{"formula": "Ba2Sr3Ca4", "sg": "C2/m, monoclinic", "xc": "r2SCAN", "elastic constant (C44) [GPa]": 11.6, "elastic constant (C55) [GPa]": 10.4, "elastic constant (C66) [GPa]": 10.9, "elastic constant (C15) [GPa]": -0.5, "elastic constant (C25) [GPa]": 0.8, "elastic constant (C35) [GPa]": 0.0}
{"formula": "Fe2RhCu", "sg": "I4/mmm, tetragonal", "xc": "r2SCAN", "reflectance (450 nm) [%]": 57, "reflectance (550 nm) [%]": 58, "reflectance (633 nm) [%]": 62, "reflectance (650 nm) [%]": 62}
{"formula": "1T'-MoTe2 (001) deposited on RbNdO2 (0001)", "xc": "r2SCAN+rVV10", "remark": "this method failed a lab check: work of separation", "work of separation [J/m²]": 0.415}
{"formula": "BaZn2P2", "sg": "P-3m1", "xc": "HSE06", "theoretical least direct gap [eV]": 1.61, "theoretical band gap with spin-orbit coupling [eV]": 1.19}
{"formula": "TiSi2-type titanium digermanide", "xc": "r2SCAN", "shear modulus [GPa]": 92, "Young's modulus [GPa]": 220}
{"formula": "L21 Pd2TiSn", "xc": "rev-vdW-DF2", "formation energy [eV per atom]": -0.6}
{"formula": "Sr3In2O6", "sg": "I4/mmm", "case": "+0.75% biaxial strain in the (001) plane", "xc": "r2SCAN", "volume [Å³ per atom]": 16}
{"formula": "zinc-blende indium antimonide", "sg": "F-43m, cubic", "case": "antisite indium on the antimony sublattice (InSb)", "xc": "r2SCAN+rVV10 with HSE06 band edges", "remark": "further charges may be stable", "transition level above valence band (0/-1) [eV]": 0.07, "transition level below conduction band (0/-1) [eV]": 0.30}
{"formula": "La2Zn4Al3Ge", "sg": "P-4m2", "xc": "r2SCAN", "density [g/cm³]": 5.78}
{"formula": "MgZn3Te4", "sg": "P-4m2", "xc": "r2SCAN", "static dielectric constant": 10}
{"formula": "Tl3AgS2", "sg": "C2/m, monoclinic", "xc": "r2SCAN+rVV10", "hole density of states mass [m_e]": 2.6, "effective density of valence states at 300 K [per cm³]": 1e+20, "distance to the next valence band [eV]": 0.16}
{"formula": "Cu2ZrSe2S", "sg": "C2/m", "xc": "r2SCAN", "field gradient Vzz (Zr) [×10²¹ V/m²]": -4.63, "field gradient's asymmetry (Zr)": 0.32, "quadrupole coupling size (Zr) [MHz]": 19.7, "highest NQR line (Zr) [MHz]": 5.80, "field gradient Vzz (S) [×10²¹ V/m²]": -4.93, "field gradient's asymmetry (S)": 0.59}
{"formula": "MoCuAl2", "sg": "Cmmm, orthorhombic", "case": "neutral molybdenum monovacancy (VMo), relative to the pure elements, supercell of 32 atoms", "xc": "r2SCAN+rVV10", "formation energy [eV]": 1.4}
{"formula": "LiLuNiSn", "sg": "F-43m, cubic", "xc": "r2SCAN+SOC", "valence spin splitting [meV]": 40, "conduction spin splitting [meV]": 0.00}
{"formula": "Cs5CuO2Te", "sg": "P4/mmm, tetragonal", "case": "mercury dopant on a copper site (HgCu), substituted fraction x = 1/4", "xc": "PBEsol", "remark": "doubtful: the moment doesn't fit the electron count, so bands are partly filled on this k-mesh", "net spin moment of the cell [μB]": 0.835, "largest spin moment on one atom [μB]": 0.009}
{"formula": "BiGaSe3(010) surface", "sg": "P21/m, monoclinic", "case": "15.6 Å thick film", "xc": "r2SCAN", "remark": "doubtful: it includes the strain energy of another functional's geometry", "surface energy [J/m²]": 0.2}
{"formula": "RuSnSe", "sg": "P21/c", "case": "(010) surface, 9.4 Å film", "xc": "r2SCAN", "work function [eV]": 4.5}
{"formula": "ZrOs/SiGe (110) Schottky junction", "xc": "r2SCAN with HSE06 band edges", "remark": "this method failed its lab check", "electron barrier [eV]": 0.35, "hole barrier [eV]": 0.69}
{"formula": "B5Bi2As2Sb", "sg": "R3m, rhombohedral", "case": "(0001) plane strained biaxially by +1%", "xc": "HSE06", "theoretical smallest direct gap [eV]": 0.958}
{"formula": "P63mc MgTe(10-10) on P42/mnm TiO2(100)", "xc": "r2SCAN+rVV10 with HSE06 band edges", "valence offset (film less substrate) [eV]": 2.37, "conduction offset (film less substrate) [eV]": 2.10}
{"formula": "NiPd2Sb4", "sg": "C2/m, monoclinic", "xc": "r2SCAN", "field gradient Vzz (Ni) [×10²¹ V/m²]": -2.57, "field gradient's asymmetry (Ni)": 0.68, "quadrupole coupling size (Ni) [MHz]": 10.1, "highest NQR line (Ni) [MHz]": 5.42, "field gradient Vzz (Pd) [×10²¹ V/m²]": -2.65, "field gradient's asymmetry (Pd)": 0.49}
{"formula": "AlSiTe", "sg": "R-3m, rhombohedral", "xc": "r2SCAN+rVV10", "formation energy [eV per atom]": -0.3}
{"formula": "Ag2BeSnSe4", "sg": "I-42m, tetragonal", "xc": "r2SCAN+rVV10", "theoretical band gap [eV]": 0.2}
{"formula": "SrCaCrNbO6", "sg": "Pc, monoclinic", "xc": "r2SCAN+U and HSE06", "strongest infrared line [cm-1]": 549, "strongest infrared line's intensity [km/mol]": 1656, "total infrared intensity [km/mol]": 13428, "highest polar longitudinal frequency [cm-1]": 815}